{"formula": "CsGa₂H₃P₂O₁₀", "sg": "P2₁/c, No. 14", "xc": "r2SCAN", "occupation n_5p per Cs atom": 6.0, "Cs 5p-band center vs. VBM (occupied states) [eV]": -5.45, "occupation n_4s per Ga atom": 0.5, "Ga 4s-band center vs. VBM (occupied states) [eV]": -6.51, "occupation n_4p per Ga atom": 0.8, "Ga 4p-band center vs. VBM (occupied states) [eV]": -4.57}
{"formula": "YAu₄In", "sg": "Cmmm, No. 65", "xc": "r2SCAN", "occupation n_5p per In atom": 2.4, "indium 5p band centre (filled states only, Fermi level at zero) [eV]": -3.77}
{"formula": "La₂CoNi₃Sb₄", "sg": "P4̄m2, No. 115", "xc": "r2SCAN", "occupation n_3d per Ni atom": 9.0, "nickel 3d band centre (filled states only, Fermi level at zero) [eV]": -2.00, "occupation n_5s per Sb atom": 1.6, "antimony 5s band centre (filled states only, Fermi level at zero) [eV]": -10.05, "occupation n_5p per Sb atom": 3.6, "antimony 5p band centre (filled states only, Fermi level at zero) [eV]": -3.75}
{"formula": "La2CuZn3", "sg": "Fmmm", "xc": "r2SCAN", "occupation n_5d per La atom": 2.7, "lanthanum 5d band centre (filled states only, Fermi level at zero) [eV]": -1.95, "occupation n_4f per La atom": 0.2, "lanthanum 4f band centre (filled states only, Fermi level at zero) [eV]": -1.24, "occupation n_3d per Cu atom": 9.7, "copper 3d band centre (filled states only, Fermi level at zero) [eV]": -3.03}
{"formula": "NbNiAs₂", "sg": "Pnma, No. 62", "xc": "r2SCAN", "occupation n_4d per Nb atom": 4.4, "niobium 4d band centre (filled states only, Fermi level at zero) [eV]": -3.10, "occupation n_3d per Ni atom": 8.8, "nickel 3d band centre (filled states only, Fermi level at zero) [eV]": -2.42, "occupation n_4s per As atom": 1.6, "arsenic 4s band centre (filled states only, Fermi level at zero) [eV]": -12.01}
{"formula": "Ag₃MgF₆", "sg": "P2₁/c, No. 14", "xc": "r2SCAN", "occupation n_4d per Ag atom": 9.7, "Ag 4d-band center vs. VBM (occupied states) [eV]": -1.42, "occupation n_2p per F atom": 5.7, "F 2p-band center vs. VBM (occupied states) [eV]": -3.83}
{"formula": "Ca₂ZrPt₄Ga₃", "sg": "P4̄m2, No. 115", "xc": "r2SCAN", "occupation n_4p per Ga atom": 2.5, "gallium 4p band centre (filled states only, Fermi level at zero) [eV]": -3.31}
{"formula": "Y₁₂Co₆Pt", "sg": "Im3̄, No. 204", "xc": "r2SCAN", "occupation n_4d per Y atom": 2.1, "yttrium 4d band centre (filled states only, Fermi level at zero) [eV]": -1.54, "occupation n_3d per Co atom": 7.9, "cobalt 3d band centre (filled states only, Fermi level at zero) [eV]": -1.78, "occupation n_5d per Pt atom": 9.1, "platinum 5d band centre (filled states only, Fermi level at zero) [eV]": -2.80}
{"formula": "Ni3Nb(PO4)4", "sg": "Pm", "xc": "r2SCAN+U", "occupation n_2p per O atom": 5.0, "oxygen 2p band centre (filled states only, Fermi level at zero) [eV]": -3.84}
{"formula": "Zr₆RuAl₂", "sg": "P6̄2m, No. 189", "xc": "r2SCAN", "occupation n_4d per Zr atom": 3.0, "zirconium 4d band centre (filled states only, Fermi level at zero) [eV]": -1.56, "occupation n_4d per Ru atom": 7.4, "ruthenium 4d band centre (filled states only, Fermi level at zero) [eV]": -2.73, "occupation n_3p per Al atom": 2.4, "aluminum 3p band centre (filled states only, Fermi level at zero) [eV]": -1.98}
{"formula": "La2Co2Al", "sg": "Cmmm", "xc": "r2SCAN", "occupation n_5d per La atom": 2.4, "lanthanum 5d band centre (filled states only, Fermi level at zero) [eV]": -1.98, "occupation n_4f per La atom": 0.2, "lanthanum 4f band centre (filled states only, Fermi level at zero) [eV]": -1.24, "occupation n_3d per Co atom": 7.8, "cobalt 3d band centre (filled states only, Fermi level at zero) [eV]": -2.13}
{"formula": "NaAg₂NiCl₆", "sg": "P1, No. 1", "xc": "r2SCAN+U", "occupation n_4d per Ag atom": 9.7, "Ag 4d-band center vs. VBM (occupied states) [eV]": -2.70, "occupation n_3d per Ni atom": 8.3, "Ni 3d-band center vs. VBM (occupied states) [eV]": -3.94, "occupation n_3p per Cl atom": 5.6, "Cl 3p-band center vs. VBM (occupied states) [eV]": -2.75}
{"formula": "K2Pa2PuSe6", "sg": "C2/m", "xc": "r2SCAN+rVV10", "occupation n_5f per Pu atom": 5.6, "plutonium 5f band centre (filled states only, Fermi level at zero) [eV]": -0.77, "occupation n_4p per Se atom": 4.6, "selenium 4p band centre (filled states only, Fermi level at zero) [eV]": -3.66}
{"formula": "BaMgFeF7", "sg": "P21/c", "xc": "r2SCAN+U", "occupation n_5p per Ba atom": 6.0, "Ba 5p-band center vs. VBM (occupied states) [eV]": -8.67, "occupation n_3d per Fe atom": 5.5, "Fe 3d-band center vs. VBM (occupied states) [eV]": -4.99, "occupation n_2p per F atom": 5.8, "F 2p-band center vs. VBM (occupied states) [eV]": -1.92}
{"formula": "Mo₂Mn₃Fe", "sg": "P6₃/mmc, No. 194", "xc": "r2SCAN", "occupation n_4d per Mo atom": 5.4, "molybdenum 4d band centre (filled states only, Fermi level at zero) [eV]": -2.38, "occupation n_3d per Mn atom": 5.8, "manganese 3d band centre (filled states only, Fermi level at zero) [eV]": -2.70, "occupation n_3d per Fe atom": 6.8, "iron 3d band centre (filled states only, Fermi level at zero) [eV]": -2.60}
{"formula": "C9H6CrO3", "sg": "P21/m", "xc": "r2SCAN+rVV10", "occupation n_3d per Cr atom": 5.3, "Cr 3d-band center vs. VBM (occupied states) [eV]": -1.30, "occupation n_1s per H atom": 0.7, "H 1s-band center vs. VBM (occupied states) [eV]": -6.65, "occupation n_2p per C atom": 2.7, "C 2p-band center vs. VBM (occupied states) [eV]": -5.52}
{"formula": "Ta4GaAl", "sg": "P4/mcc", "xc": "r2SCAN", "occupation n_3p per Al atom": 2.4, "aluminum 3p band centre (filled states only, Fermi level at zero) [eV]": -3.24}
{"formula": "NaInThBr₆", "sg": "P3̄1c, No. 163", "xc": "r2SCAN+rVV10", "occupation n_4p per Br atom": 5.4, "Br 4p-band center vs. VBM (occupied states) [eV]": -2.49}
{"formula": "BiRuO₄", "sg": "Pc, No. 7", "xc": "r2SCAN", "occupation n_6s per Bi atom": 1.8, "Bi 6s-band center vs. VBM (occupied states) [eV]": -8.74, "occupation n_6p per Bi atom": 1.2, "Bi 6p-band center vs. VBM (occupied states) [eV]": -4.63, "occupation n_4d per Ru atom": 5.7, "Ru 4d-band center vs. VBM (occupied states) [eV]": -4.26}
{"formula": "Na₃In₂(PO₄)₃", "sg": "C2/c, No. 15", "xc": "r2SCAN", "occupation n_5s per In atom": 0.5, "In 5s-band center vs. VBM (occupied states) [eV]": -5.97, "occupation n_5p per In atom": 0.7, "In 5p-band center vs. VBM (occupied states) [eV]": -4.44, "occupation n_3p per P atom": 1.1, "P 3p-band center vs. VBM (occupied states) [eV]": -4.71}
{"formula": "Sc₄Ge₂O", "sg": "I4/mmm, No. 139", "xc": "r2SCAN", "occupation n_2p per O atom": 4.9, "oxygen 2p band centre (filled states only, Fermi level at zero) [eV]": -6.98}
{"formula": "NbVMo₂", "sg": "Pmma, No. 51", "xc": "r2SCAN", "occupation n_4d per Nb atom": 4.2, "niobium 4d band centre (filled states only, Fermi level at zero) [eV]": -2.22, "occupation n_3d per V atom": 3.8, "vanadium 3d band centre (filled states only, Fermi level at zero) [eV]": -1.57, "occupation n_4d per Mo atom": 5.3, "molybdenum 4d band centre (filled states only, Fermi level at zero) [eV]": -2.10}
{"formula": "Cu3O2(AsO4)", "sg": "Cmc21", "xc": "r2SCAN", "occupation n_2p per O atom": 5.0, "O 2p-band center vs. VBM (occupied states) [eV]": -3.53}
{"formula": "Rb4U3SnO12", "sg": "Im-3m", "xc": "r2SCAN", "occupation n_5s per Sn atom": 1.7, "Sn 5s-band center vs. VBM (occupied states) [eV]": -4.03, "occupation n_5p per Sn atom": 0.9, "Sn 5p-band center vs. VBM (occupied states) [eV]": -4.16, "occupation n_2p per O atom": 4.6, "O 2p-band center vs. VBM (occupied states) [eV]": -3.00}